Calculated properties

r2SCAN+rVV10 run on Ba3Zn2Bi2Sb2 [C2/m] finished: interband ε2 (3 eV) = 15, interband ε2 (5 eV) = 6.8
AM05 run on hcp cobalt finished: density of states within about 0.2 eV of the Fermi level = 0.828 states/eV per atom, spin polarisation near the Fermi level = -62.92 %, largest spin moment on one atom = 1.681 μB; vs observed: ordered moment 1.72 μB (for Co, 0 K, neutron diffraction)